{"formula": "CaIrO3-type MgGeO₃", "xc": "HSE06+BSE", "refractive index at 589 nm with excitons": 2.012, "measured": "MgGeO3 (phase not stated): refractive index 1.741 (at 589 nm, least principal value)"}
{"formula": "NaCdIrH6", "sg": "F-43m", "case": "at 5 GPa", "xc": "HSE06+BSE", "refractive index at 589 nm with excitons": 2.423}
{"formula": "ZnGeO₃", "sg": "R3̄", "case": "same cell size and shape as ZnSnO₃", "xc": "G0W0+BSE", "refractive index at 589 nm with excitons": 2.141}